Simulation summary

Q: What does DFT-PBEsol give for Ag₂CoSn [Pm]?
A: The magnetic moment is 0.35 μ_B/atom.